Computed values

According to r2SCAN+rVV10, CoY5Te2 (Pnma) has an energy above hull of 23 meV/atom, a cohesive energy of 4.79 eV/atom, a states at Fermi level of 0.62 per eV per atom, an unenhanced Sommerfeld coefficient of 11.68 mJ/(mol K²), a density of 5.97 g/cm³ and a formation energy with spin-orbit coupling of -0.822 eV/atom. At the DFT-r2SCAN level, Pd8Hf2P (Immm) shows an energy above hull of 63 meV/atom, a cohesive energy of 5.18 eV/atom, a states at Fermi level of 0.25 per eV per atom, an unenhanced Sommerfeld coefficient of 6.4 mJ/(mol K²), a density of 11.81 g/cm³ and a formation energy with spin-orbit coupling of -0.731 eV/atom. According to r2SCAN+rVV10, TiBeRbTe3 (P21/m) has an energy above hull of 24 meV/atom, a cohesive energy of 3.70 eV/atom, a states at Fermi level of 0.10 per eV per atom, an unenhanced Sommerfeld coefficient of 1.44 mJ/(mol K²), a density of 4.82 g/cm³ and a formation energy with spin-orbit coupling of -0.831 eV/atom. According to DFT-r2SCAN, L12 LaPb3 (Pm-3m) has an energy above hull of 0.0 meV/atom, a cohesive energy of 3.65 eV/atom, a states at Fermi level of 0.74 per eV per atom, an unenhanced Sommerfeld coefficient of 6.96 mJ/(mol K²), a density of 10.43 g/cm³ and a formation energy with spin-orbit coupling of -0.587 eV/atom. In the lab, it shows a formation enthalpy of -206 kJ/mol (AuCu3 type, 298 K, calorimetry). At the DFT-r2SCAN level, Ga4Zn3Ag4 (Pmmm) shows an energy above hull of 66 meV/atom, a cohesive energy of 2.44 eV/atom, a states at Fermi level of 0.29 per eV per atom, an unenhanced Sommerfeld coefficient of 7.6 mJ/(mol K²) and a density of 8.19 g/cm³. According to DFT-r2SCAN, InAuLi2 (F-43m) has an energy above hull of 0.0 meV/atom, a cohesive energy of 2.77 eV/atom, a states at Fermi level of 0.29 per eV per atom, an unenhanced Sommerfeld coefficient of 2.76 mJ/(mol K²), a density of 7.96 g/cm³ and a formation energy with spin-orbit coupling of -0.534 eV/atom. At the DFT-r2SCAN level, GaCu14Si (Amm2) shows an energy above hull of 42 meV/atom, a cohesive energy of 3.89 eV/atom, a states at Fermi level of 0.32 per eV per atom, an unenhanced Sommerfeld coefficient of 11.8 mJ/(mol K²) and a density of 8.76 g/cm³. According to DFT-r2SCAN, ordered Hf0.75Zr0.25N (P63/mmc) has an energy above hull of 30 meV/atom, a cohesive energy of 7.41 eV/atom, a states at Fermi level of 0.21 per eV per atom, an unenhanced Sommerfeld coefficient of 0.98 mJ/(mol K²), a density of 12.08 g/cm³ and a formation energy with spin-orbit coupling of -1.910 eV/atom. According to DFT-r2SCAN, Nb3Ta8 (C2/m) has an energy above hull of 7 meV/atom, a cohesive energy of 7.54 eV/atom, a states at Fermi level of 1.25 per eV per atom, an unenhanced Sommerfeld coefficient of 32.3 mJ/(mol K²), a density of 14.45 g/cm³ and a formation energy with spin-orbit coupling of -0.003 eV/atom. According to DFT-r2SCAN, VSb2 (C2/m) has an energy above hull of 88 meV/atom, a cohesive energy of 3.36 eV/atom, a states at Fermi level of 0.20 per eV per atom, an unenhanced Sommerfeld coefficient of 1.38 mJ/(mol K²), a density of 7.76 g/cm³ and a formation energy with spin-orbit coupling of -0.102 eV/atom. According to DFT-r2SCAN, Sn6Nb6Y (Immm) has an energy above hull of 10 meV/atom, a cohesive energy of 5.14 eV/atom, a states at Fermi level of 0.25 per eV per atom, an unenhanced Sommerfeld coefficient of 7.5 mJ/(mol K²), a density of 8.12 g/cm³ and a formation energy with spin-orbit coupling of -0.350 eV/atom. According to DFT-r2SCAN, Ag3MgSr2As4 (P-4m2) has an energy above hull of 82 meV/atom, a cohesive energy of 3.17 eV/atom, a states at Fermi level of 0.13 per eV per atom, an unenhanced Sommerfeld coefficient of 3.1 mJ/(mol K²) and a density of 6.05 g/cm³. At the r2SCAN+rVV10 level, Bi3La6SbSe2 (C2/m) shows an energy above hull of 12 meV/atom, a cohesive energy of 5.09 eV/atom, a states at Fermi level of 0.38 per eV per atom, an unenhanced Sommerfeld coefficient of 10.8 mJ/(mol K²), a density of 7.23 g/cm³ and a formation energy with spin-orbit coupling of -1.649 eV/atom. At the DFT-r2SCAN level, ZnIr3Pu2 (R-3m) shows an energy above hull of 2 meV/atom, a cohesive energy of 5.55 eV/atom, a states at Fermi level of 1.24 per eV per atom, an unenhanced Sommerfeld coefficient of 17.58 mJ/(mol K²), a density of 17.59 g/cm³ and a formation energy with spin-orbit coupling of -0.688 eV/atom. According to DFT-r2SCAN, Rh3Mn2Ge (P-3m1) has an energy above hull of 0.0 meV/atom, a cohesive energy of 5.02 eV/atom, a states at Fermi level of 0.25 per eV per atom, an unenhanced Sommerfeld coefficient of 3.48 mJ/(mol K²) and a density of 9.86 g/cm³. According to DFT-r2SCAN, ZnNiDy (P-62m) has an energy above hull of 1 meV/atom, a states at Fermi level of 0.70 per eV per atom, an unenhanced Sommerfeld coefficient of 4.98 mJ/(mol K²) and a density of 9.14 g/cm³. At the DFT-r2SCAN level, Hf2AgS4 (Fd-3m) shows an energy above hull of 98 meV/atom, a cohesive energy of 5.36 eV/atom, a states at Fermi level of 0.46 per eV per atom, an unenhanced Sommerfeld coefficient of 7.56 mJ/(mol K²), a density of 6.54 g/cm³ and a formation energy with spin-orbit coupling of -1.444 eV/atom. At the DFT-r2SCAN level, ordered Hf0.5Zr1.5BiAs (P3m1) shows an energy above hull of 0.0 meV/atom, a cohesive energy of 5.13 eV/atom, a states at Fermi level of 0.27 per eV per atom, an unenhanced Sommerfeld coefficient of 2.52 mJ/(mol K²), a density of 9.23 g/cm³ and a formation energy with spin-orbit coupling of -0.898 eV/atom. At the DFT-r2SCAN level, Mn3ZnC (Pm-3m) shows an energy above hull of 0.0 meV/atom, a cohesive energy of 3.87 eV/atom, a states at Fermi level of 0.38 per eV per atom, an unenhanced Sommerfeld coefficient of 4.45 mJ/(mol K²) and a density of 6.43 g/cm³. At the DFT-r2SCAN level, Ru2PdGa4 (I4/mmm) shows an energy above hull of 85 meV/atom, a cohesive energy of 4.42 eV/atom, a states at Fermi level of 0.40 per eV per atom, an unenhanced Sommerfeld coefficient of 6.58 mJ/(mol K²) and a density of 9.21 g/cm³. At the DFT-r2SCAN level, Ga2Ni2Ba (P21/c) shows an energy above hull of 24 meV/atom, a cohesive energy of 3.80 eV/atom, a states at Fermi level of 0.50 per eV per atom, an unenhanced Sommerfeld coefficient of 5.95 mJ/(mol K²) and a density of 6.52 g/cm³. At the DFT-r2SCAN level, Sn2Sc6Ge (P-62m) shows an energy above hull of 10 meV/atom, a cohesive energy of 4.55 eV/atom, a states at Fermi level of 0.40 per eV per atom, an unenhanced Sommerfeld coefficient of 8.37 mJ/(mol K²), a density of 4.69 g/cm³ and a formation energy with spin-orbit coupling of -0.712 eV/atom. According to DFT-r2SCAN, Ni8Pd2Cu (P-1) has an energy above hull of 67 meV/atom, a cohesive energy of 4.44 eV/atom, a states at Fermi level of 1.06 per eV per atom, an unenhanced Sommerfeld coefficient of 27.5 mJ/(mol K²) and a density of 9.80 g/cm³. According to DFT-r2SCAN, Ga3Ti5Sc (P63/mcm) has an energy above hull of 46 meV/atom, a cohesive energy of 4.43 eV/atom, a states at Fermi level of 0.76 per eV per atom, an unenhanced Sommerfeld coefficient of 16.02 mJ/(mol K²) and a density of 5.43 g/cm³. At the DFT-r2SCAN level, Ca3AgC4O12 (C2) shows an energy above hull of 43 meV/atom, a cohesive energy of 5.70 eV/atom, a states at Fermi level of 0.15 per eV per atom, an unenhanced Sommerfeld coefficient of 7.0 mJ/(mol K²) and a density of 3.08 g/cm³. According to DFT-r2SCAN, MnZn4 (C2/m) has an energy above hull of 42 meV/atom, a cohesive energy of 1.86 eV/atom, a states at Fermi level of 0.31 per eV per atom, an unenhanced Sommerfeld coefficient of 3.70 mJ/(mol K²) and a density of 7.45 g/cm³. At the DFT-r2SCAN level, K2BaZn3F12 (R-3m) shows an energy above hull of 32 meV/atom, a cohesive energy of 3.74 eV/atom, a states at Fermi level of 0.20 per eV per atom, an unenhanced Sommerfeld coefficient of 8.6 mJ/(mol K²) and a density of 3.91 g/cm³. At the DFT-r2SCAN level, Y5Ge3O (P63/mcm) shows an energy above hull of 7 meV/atom, a cohesive energy of 5.41 eV/atom, a states at Fermi level of 0.34 per eV per atom, an unenhanced Sommerfeld coefficient of 7.20 mJ/(mol K²) and a density of 5.82 g/cm³. According to DFT-r2SCAN, Zr3Zn2Al3 (Cmcm) has an energy above hull of 39 meV/atom, a cohesive energy of 4.34 eV/atom, a states at Fermi level of 0.38 per eV per atom, an unenhanced Sommerfeld coefficient of 7.28 mJ/(mol K²) and a density of 5.57 g/cm³. According to r2SCAN+rVV10, RhNiTe4 (C2/m) has an energy above hull of 9 meV/atom, a cohesive energy of 3.81 eV/atom, a states at Fermi level of 0.37 per eV per atom, an unenhanced Sommerfeld coefficient of 5.16 mJ/(mol K²), a density of 7.92 g/cm³ and a formation energy with spin-orbit coupling of -0.351 eV/atom. According to DFT-r2SCAN, Ta2ZrB4 (Immm) has an energy above hull of 28 meV/atom, a cohesive energy of 7.56 eV/atom, a states at Fermi level of 0.14 per eV per atom, an unenhanced Sommerfeld coefficient of 2.31 mJ/(mol K²), a density of 10.91 g/cm³ and a formation energy with spin-orbit coupling of -0.936 eV/atom. At the DFT-r2SCAN level, Rh3La (R-3m) shows an energy above hull of 0.0 meV/atom, a cohesive energy of 5.61 eV/atom, a states at Fermi level of 0.99 per eV per atom, an unenhanced Sommerfeld coefficient of 9.32 mJ/(mol K²) and a density of 10.28 g/cm³.